Simulation summary

r²SCAN with HSE06 band edges predicts that a missing Pt atom (v_Pt) in cubic Ba2PtZrO6 (space group No. 225) (remark: further charges may be stable) has a unpaired electrons (charge 0) of 0.00, a unpaired electrons (charge -3) of 1 and a unpaired electrons (charge -4) of 0.00.
r²SCAN with HSE06 band edges predicts that Ni on the Zr site (Ni_Zr) in t-ZrO2 (remark: further charges may be stable) has a unpaired electrons (charge +3) of 1, a unpaired electrons (charge +2) of 0.00, a unpaired electrons (charge -1) of 3, a unpaired electrons (charge -2) of 2, a unpaired electrons (charge -3) of 1 and a unpaired electrons (charge -4) of 0.00.
r²SCAN with HSE06 band edges gives Ba on the Rb site (Ba_Rb) in orthorhombic RbAlSiO4 (space group No. 33) (remark: further charges may be stable) a unpaired electrons (charge +1) of 0.00 and a unpaired electrons (charge 0) of 1.
r²SCAN+rVV10 with HSE06 band edges predicts that a missing N atom (v_N) in monoclinic C6H4N4O3Zn (space group No. 14) (site 4e at 0.36 0.02 0.89) (remark: further charges may be stable) has a unpaired electrons (charge +1) of 0.00 and a unpaired electrons (charge 0) of 1.
r²SCAN with HSE06 band edges predicts that N on the S site (N_S) in monoclinic Cu2GaAlSe2S2 (space group No. 5) (remark: further charges may be stable) has a unpaired electrons (charge 0) of 1 and a unpaired electrons (charge -1) of 0.00.
r²SCAN with HSE06 band edges predicts that Sb on the Sn site (Sb_Sn) in orthorhombic Cu2CdSnSe2S2 (space group No. 42) has a unpaired electrons (charge +1) of 0.00 and a unpaired electrons (charge 0) of 1.
r²SCAN+rVV10 with HSE06 band edges predicts that a native Se interstitial (Se_i) in orthorhombic MgZnSe2 (space group No. 33) has a unpaired electrons (charge +2) of 0.00, a unpaired electrons (charge +1) of 1, a unpaired electrons (charge 0) of 0.00 and a unpaired electrons (charge -2) of 0.00.
r²SCAN with HSE06 band edges gives H on a lattice site (H_Si) in Si a unpaired electrons (charge +1) of 0.00, a unpaired electrons (charge 0) of 1 and a unpaired electrons (charge -1) of 0.00.